DFT results

Calculations on hexagonal Ba3SbBO3 [P63/mmc, no. 194] with r2SCAN meta-GGA yield a total magnetic moment per formula unit of 0.00 μB.
With HSEsol, we obtain for orthorhombic InCdSbTe [Pmm2, no. 25] a total magnetic moment per formula unit of 0.00 μB.
With DFT (PBEsol), we obtain for trigonal CuCo2Ti [P3m1, no. 156] (remark: another spin order may be lower) a total magnetic moment per formula unit of 2.95 μB.
Calculations on triclinic Ir4Si3As2Te3 [P-1, no. 2] with r2SCAN+rVV10 yield a total magnetic moment per formula unit of 0.00 μB.